tetragonal Hf5MnFe4 (P4/mmm, tetragonal) by r2SCAN => convex hull distance ΔE_hull 77 meV/atom, energy of cohesion 5.48 eV atom⁻¹, DOS at E_F 0.55 per eV per atom, band value of the electronic specific heat coefficient 12.9 mJ/(mol K²), density 12.31 g/cm³, formation enthalpy with spin-orbit coupling -0.119 eV atom⁻¹